{"formula": "CsKSe2", "sg": "Pmc21", "xc": "r²SCAN+rVV10", "volume of the conventional unit cell [Å³]": 264.2, "number of atoms in the cell": 8, "volume per atom [Å³]": 33.03}
{"formula": "Mn13FeSi2O22", "sg": "P-3m1", "xc": "r²SCAN+U", "volume of the conventional unit cell (Z = 1) [Å³]": 426.7}
{"formula": "YAgAu6", "sg": "C2/m", "xc": "DFT (r2SCAN)", "volume of the conventional unit cell [Å³]": 298.6, "number of atoms in the cell": 16}
{"formula": "NbNiP", "sg": "Pnma", "xc": "DFT (r2SCAN)", "volume of the conventional unit cell [Å³]": 154.3, "number of formula units Z": 4, "volume per atom [Å³]": 12.86}
{"formula": "RhIr2", "sg": "C2/m", "xc": "hybrid DFT (HSE06)", "volume of the conventional unit cell (Z = 4) [Å³]": 165.6}
{"formula": "Al2Ga2N2PAs", "sg": "Fmm2", "xc": "WC", "volume of the conventional unit cell [Å³]": 506.3, "number of atoms in the cell": 32, "volume per atom [Å³]": 15.82}
{"formula": "In9Pb2Bi9", "sg": "R3m", "xc": "DFT (r2SCAN)", "volume of the conventional unit cell (hexagonal axes, Z = 3) [Å³]": 2336, "volume per atom [Å³]": 38.93}
{"formula": "AuZn15Sn16Sb32", "sg": "P-4", "xc": "DFT (PBEsol)", "volume of the conventional unit cell (64 atoms) [Å³]": 1988}
{"formula": "LaY2Ga", "sg": "P4/mmm", "xc": "rev-vdW-DF2", "volume of the conventional unit cell (Z = 1) [Å³]": 114.5}
{"formula": "Mn2FeGaN", "sg": "P4/mmm", "xc": "PET-OMat-S (machine-learned potential)", "remark": "doubtful: it relaxed to a cell whose proportions differ from the given one's by over 8%", "volume of the conventional unit cell (Z = 1) [Å³]": 54.06}
{"formula": "CoPdZn10", "sg": "C2/m", "xc": "DFT (PBEsol)", "volume of the conventional unit cell [Å³]": 318.2, "number of atoms in the cell": 24, "volume per atom [Å³]": 13.26}
{"formula": "Y4Bi3Sb", "sg": "Pm-3m", "xc": "r²SCAN+rVV10", "volume of the conventional unit cell (8 atoms) [Å³]": 246.0}